Calculated properties

Within r²SCAN, MnTa on amorphous HfO2 (remark: a learned potential made the glass) is found to have an electrode work function (WF) after interface cleavage of 3.96 eV and an unrelaxed work of separation of 3.02 J/m2.